G₀W₀@r2SCAN gives NaRuO3 (space group Pnma) (start: r²SCAN) an energy separation between spin-up and spin-down conduction band edges from one-shot GW on r2SCAN of 0.00 eV and a VBM spin splitting from G0W0 with an r2SCAN starting point of 0.00 eV.

G₀W₀@r2SCAN gives V2F7 (space group Imma) (start: r²SCAN) an energy separation between spin-up and spin-down conduction band edges from one-shot GW on r2SCAN of 0.22 eV and a VBM spin splitting from G0W0 with an r2SCAN starting point of 0.92 eV.